DFT results

r²SCAN with HSE06 band edges run on kesterite copper zinc germanium sulfide, Zn_Ge, under the most favorable growth conditions for the defect finished: formation energy at the VBM for charge state 0 = 2.40 eV, formation energy at the VBM for charge state -1 = 2.50 eV, formation energy at the VBM for charge state -2 = 3.01 eV
r²SCAN with HSE06 band edges run on AgZn3GaS5 (silver zinc gallium sulfide) (P1, #1), Al_Zn, under growth conditions most conducive to the defect, on the 1a site at (0.5, 0.34, 1.0) finished: formation energy at the VBM for charge state +1 = -1.26 eV, formation energy at the VBM for charge state 0 = 1.55 eV, formation energy at the VBM for charge state -1 = 4.72 eV
r²SCAN with HSE06 band edges run on Ag2MgGeO4 (I-4, #82), Mg_Ag, Wyckoff position 2a at (0, 0, 0), chemical potentials set by the host's decomposition phases (remark: further charges may be stable) finished: formation energy at the VBM for charge state 0 = 1.39 eV
r²SCAN with HSE06 band edges run on Li4InAsO6 (C2), Sn on In's site, in the growth that favours it most finished: formation energy at the VBM for charge state +1 = -2.69 eV, formation energy at the VBM for charge state -1 = 5.24 eV
r²SCAN with HSE06 band edges run on Sr2MgH6 (strontium magnesium hydride) (P-3m1, #164), Cu_Mg, in equilibrium with the competing phases the host would decompose into (remark: further charges may be stable) finished: formation energy at the VBM for charge state +3 = -1.32 eV, formation energy at the VBM for charge state +2 = -0.58 eV, formation energy at the VBM for charge state +1 = 0.24 eV, formation energy at the VBM for charge state 0 = 2.30 eV, formation energy at the VBM for charge state -1 = 4.23 eV
r²SCAN+rVV10 with HSE06 band edges run on MgHgSn2P4 (I-4), Mg on Sn's site, site 2d at 0 0.5 0.75, in the growth that favours it most (remark: further charges may be stable) finished: formation energy at the VBM for charge state -1 = 2.64 eV, formation energy at the VBM for charge state -2 = 3.02 eV
r²SCAN with HSE06 band edges run on DyMoO4Cl (C2/m), Cl on O's site, site 8j at 0.2 0.31 0.15, in the growth that favours it most finished: formation energy at the VBM for charge state +1 = -0.87 eV, formation energy at the VBM for charge state 0 = 1.54 eV
r²SCAN with HSE06 band edges run on Sr(OH)2 (Pnma), Ba on Sr's site, in the growth that favours it most finished: formation energy at the VBM for charge state 0 = 0.40 eV
r²SCAN with HSE06 band edges run on Ba2ScO3F (I4mm), interstitial H, in the growth that favours it most finished: formation energy at the VBM for charge state -1 = 4.73 eV
r²SCAN with HSE06 band edges run on ScVO2(SeO3)2 (P21/c), V on Sc's site, in the growth that favours it most finished: formation energy at the VBM for charge state +2 = -1.72 eV, formation energy at the VBM for charge state +1 = -0.78 eV, formation energy at the VBM for charge state 0 = 1.05 eV, formation energy at the VBM for charge state -1 = 4.13 eV
r²SCAN+rVV10 with HSE06 band edges run on Sb2S3 (C2/m), Mg on Sb's site, site 4i at 0.13 0 0.49, in the growth that favours it most finished: formation energy at the VBM for charge state +1 = 1.25 eV, formation energy at the VBM for charge state -1 = 1.48 eV
r²SCAN with HSE06 band edges run on silicon oxide phosphate (R-3, #148), H_i, under the most favorable growth conditions for the defect finished: formation energy at the VBM for charge state +1 = -1.94 eV, formation energy at the VBM for charge state 0 = 3.02 eV, formation energy at the VBM for charge state -1 = 6.73 eV
r²SCAN with HSE06 band edges run on BeTe (F-43m), interstitial Te, in the growth that favours it most finished: formation energy at the VBM for charge state +2 = 3.73 eV, formation energy at the VBM for charge state +1 = 3.96 eV, formation energy at the VBM for charge state 0 = 4.39 eV, formation energy at the VBM for charge state -1 = 7.75 eV, formation energy at the VBM for charge state -2 = 10.14 eV
r²SCAN with HSE06 band edges run on sulvanite-type copper tantalum sulfide, Ti_Ta, under the most favorable growth conditions for the defect (remark: further charges may be stable) finished: formation energy at the VBM for charge state 0 = 0.82 eV, formation energy at the VBM for charge state -1 = 1.14 eV
r²SCAN+rVV10 with HSE06 band edges run on TaI2Cl2 (Immm, #71), O_Cl, in equilibrium with the competing phases the host would decompose into finished: formation energy at the VBM for charge state +1 = 1.34 eV, formation energy at the VBM for charge state 0 = 1.87 eV, formation energy at the VBM for charge state -1 = 3.05 eV
r²SCAN with HSE06 band edges run on chalcopyrite Ga2AsP, P_As, under the most favorable growth conditions for the defect finished: formation energy at the VBM for charge state 0 = -0.02 eV